Calculated properties

[DFT-r2SCAN] W3VCN (Imm2), -1.5% biaxial strain in the (010) plane: lowest optical phonon at the zone centre (negative if imaginary) = 119.4 cm⁻¹
[SevenNet-l3i5+D3(BJ) (machine-learned potential)] AgAuS (P2_1/m), under biaxial strain of +2% in the (100) plane: lowest optical phonon at the zone centre (negative if imaginary) = 21.68 cm⁻¹